{"formula": "Sr₇Hf(BO₃)₆", "sg": "R3̄, rhombohedral", "case": "Nb_Hf center", "xc": "r2SCAN with HSE06 band edges", "number of unpaired electrons (q = +1)": 0.00, "number of unpaired electrons (q = 0)": 1, "number of unpaired electrons (q = -1)": 2, "number of unpaired electrons (q = -2)": 3}
{"formula": "Cs₂SiSe₄", "sg": "C2/m, monoclinic", "case": "conduction-band electrons", "xc": "r2SCAN with spin–orbit coupling", "Seebeck coefficient (1e+18 cm⁻³ doping, 600 K) [μV K⁻¹]": -672, "Seebeck coefficient (1e+19 cm⁻³ doping, 600 K) [μV K⁻¹]": -473, "Seebeck coefficient (1e+20 cm⁻³ doping, 600 K) [μV K⁻¹]": -276, "Seebeck coefficient (1e+21 cm⁻³ doping, 600 K) [μV K⁻¹]": -80}
{"formula": "KMo(SO₄)₂", "sg": "P3̄, trigonal", "xc": "hybrid DFT (HSE06)", "highest Mo on-site moment magnitude within atom-centered spheres [μ_B]": 1.79}
{"formula": "CaAg₂O₄", "sg": "I4₁/a, tetragonal", "xc": "DFT (r2SCAN)", "upper limit of the phonon spectrum [cm⁻¹]": 651, "maximum ω_LO(Γ) [cm⁻¹]": 651, "phonon band center [cm⁻¹]": 332, "Debye temp. (from avg. phonon frequency) [K]": 636, "largest frequency gap in the phonon band structure [cm⁻¹]": 57, "phonon zero-point energy E_ZP [meV/atom]": 61.7}
{"formula": "Ca₆Ag₂In", "sg": "Immm, orthorhombic", "xc": "DFT (r2SCAN)", "plasma frequency [eV]": 2.32, "Fermi velocity v_F (rms) [×10⁵ m/s]": 3.17, "ρ·λ [×10⁻¹⁶ Ω m²]": 32.8, "minimum plasma frequency [eV]": 1.67, "Drude plasma energy (maximum over directions) [eV]": 3.01, "figure of merit ρλ along the optimal transport axis [×10⁻¹⁶ Ω m²]": 21.6}
{"formula": "C₁₀H₁₁Cl₅N₂Re", "sg": "P2₁/m, monoclinic", "xc": "r2SCAN+rVV10", "net magnetization [μB/atom]": 0.0}
{"formula": "SrCa₂Ag₂Ge₂", "sg": "R3̄m, rhombohedral", "xc": "hybrid DFT (HSE06)", "theoretical energy band gap [eV]": 0.0}
{"formula": "Sc₃NTe₃", "sg": "P2₁/c, monoclinic", "xc": "DFT (r2SCAN)", "energy above the ground-state hull [meV/atom]": 80, "cohesive energy of the solid [eV/atom]": 4.96, "D_calc [g/cm3]": 5.19, "ΔH_f (incl. SOC) [eV/atom]": -1.567}
{"formula": "CmIr₃P", "sg": "I4mm, tetragonal", "xc": "DFT (r2SCAN)", "electronic density of states at the Fermi level N(E_F) [per eV per atom]": 0.56}
{"formula": "ScWC₂", "sg": "R3̄m, rhombohedral", "xc": "DFT (r2SCAN)", "net magnetization [μB/atom]": 0.0}
{"formula": "MgLa2Cu3Al4", "sg": "P-4m2", "case": "-3.6% biaxial strain in the (100) plane", "xc": "hybrid DFT (HSE06)", "cell volume per atom [Å^3/atom]": 19}
{"formula": "Sr2Pt3ZnAl4", "sg": "P-4m2", "xc": "DFT (r2SCAN)", "mean Bader charge on strontium atoms [e]": 1.40, "mean Bader charge on platinum atoms [e]": -2.83, "mean Bader charge on zinc atoms [e]": -0.73, "mean Bader charge on aluminum atoms [e]": 1.61}
{"formula": "Al₂NP", "sg": "P4̄m2, tetragonal", "xc": "DFT (LDA)", "remark": "without LO-TO splitting", "maximum zone-center phonon frequency (no LO-TO splitting) [cm⁻¹]": 633}
{"formula": "SrHPO3·H2O", "sg": "P21/c", "xc": "r2SCAN+rVV10", "C46 [GPa]": -6.2}
{"formula": "K-phase YSiO2N", "sg": "C2/c", "case": "interstitial H, in the growth that favours it most", "xc": "r2SCAN with HSE06 band edges", "remark": "By its imaginary polar vibration the perfect crystal would distort at 0 K, and these numbers are for the undistorted form", "formation energy at the VBM for charge state +1 [eV]": -2.08, "formation energy at the VBM for charge state -1 [eV]": 5.36}
{"formula": "Li6US6", "sg": "R-3m", "xc": "hybrid DFT (HSE06)", "theoretical energy band gap [eV]": 2.1}